According to hybrid DFT (HSE06), O5Sb2Ti (#11) has a conventional cell volume (16 atoms) of 318.1 Å³. At the DFT (LDA) level, PtS6Zr2 (#162) shows a conventional cell volume (Z = 1) of 184.2 Å³. According to DFT (r2SCAN), Ba3HfO9Ti2 (#38) has a conventional cell volume of 400.4 Å³ and a number of atoms in the cell of 30. At the r2SCAN+rVV10 level, GdSiTe3 (C2/m) shows a conventional cell volume of 683.6 Å³ and a number of formula units Z of 4.